Formula; Space group; Method; Remark; Result
Zr2MgAl; Pmmm; r²SCAN; -; "volume of the unit cell 82.18 Å³; number of formula units Z 1"
B2 CaCd; Pm-3m; r²SCAN; -; cell volume (Z = 1) 55.64 Å³
Cs4CrSe4; I-42m; MACE-MPA-0+D3(BJ) (machine-learned potential); -; "unit-cell volume 726.7 Å³; number of atoms in the cell 18"
Sr2La2NiW2O12; R-3m; r²SCAN; -; cell volume (hexagonal axes, Z = 3) 718.8 Å³
C15H17FN2O5; P21; r2SCAN+rVV10; -; "volume of the unit cell 726.4 Å³; number of atoms in the cell 80; volume per atom 9.080 Å³"
MoCoNi2; P4/mmm; PET-OMat-S (machine-learned potential); -; "volume of the unit cell (Z = 1) 47.03 Å³; volume per atom 11.76 Å³"
ZnWO4; C2/c; rVV10; -; unit cell volume (Z = 4) 297.4 Å³
In2AlN2As; P3m1; r2SCAN+SOC; -; conventional cell volume (Z = 2) 209.7 Å³
Na5Nd4Si4O16F; I-4; r²SCAN; -; "unit cell volume 779.4 Å³; number of formula units Z 2; volume per atom 12.99 Å³"
Sn2GeTe3Se; Cm; r²SCAN; -; "cell volume V 427.0 Å³; number of atoms in the cell 14"
La4Ir4ZnPd3; P2/m; r²SCAN; -; unit-cell volume (Z = 1) 231.4 Å³
Ta2CoAl3; P6_3/mmc; r²SCAN; -; "unit cell volume 174.1 Å³; number of formula units Z 2; volume per atom 14.50 Å³"
TbAg2Ga; Fm-3m; MACE-MPA-0 (machine-learned potential); -; unit cell volume (Z = 4) 323.5 Å³
NaZr4Ga2N2; P3m1; r2SCAN+rVV10; -; volume of the conventional unit cell (27 atoms) 474.4 Å³
CuZnInSe3; Cm; HSE06; -; cell volume V (Z = 2) 291.8 Å³
Cd3ZnSe4; Pm; GGA-PBEsol; -; "unit cell volume 213.5 Å³; number of formula units Z 1; volume per atom 26.68 Å³"
indium sesquitelluride; Fddd; PET-OMat-S (machine-learned potential); -; unit-cell volume (80 atoms) 2698 Å³
Cu5GaRuV6O23; P2_1; r2SCAN+U+rVV10; -; volume of the unit cell (72 atoms) 799.9 Å³
Mg2Sc6CO; Fm-3m; WC; -; "volume of the conventional unit cell (Z = 4) 734.2 Å³; volume per atom 18.35 Å³"
monoclinic zirconium(IV) oxide; P2_1/c; r²SCAN; -; "unit cell volume 141.8 Å³; number of formula units Z 4; volume per atom 11.82 Å³"
GaAl; Cmmm; PET-OMAD-S (machine-learned potential); -; "volume of the conventional unit cell 68.53 Å³; number of atoms in the cell 4"
MnNi2Ga3; P4/mmm; GGA-PBEsol; not the ground state; unit cell volume (Z = 1) 72.68 Å³
SrRuGe3; I4mm; r²SCAN; -; "unit cell volume 202.8 Å³; number of formula units Z 2"
AuIn3P2Te2; P-4m2; HSE06; -; "volume of the conventional unit cell 233.7 Å³; number of formula units Z 1"
K3LuI6; R-3; r2SCAN+rVV10; -; "cell volume V (hexagonal axes) 1353 Å³; number of atoms in the cell 30"
PrOs2B2; Fddd; r²SCAN; -; unit cell volume (40 atoms) 608.4 Å³
Mn2Pd3Ag5Au; Cm; r²SCAN; -; "volume of the unit cell 357.4 Å³; number of formula units Z 2; volume per atom 16.25 Å³"
Ti6PdSb; Pm-3; r²SCAN; -; unit-cell volume (8 atoms) 134.2 Å³
Cu3InSb2; Cmcm; PET-OMAD-S (machine-learned potential); -; unit-cell volume (Z = 4) 444.5 Å³
potassium yttrium double sulfate; C2/m; HSE06; -; cell volume V (24 atoms) 399.4 Å³
Pb2SbVO6; Amm2; GGA-PBE; -; unit cell volume (Z = 2) 388.0 Å³
Cs3SbS3; P213; r2SCAN+rVV10; -; "cell volume (28 atoms) 1066 Å³; volume per atom 38.06 Å³"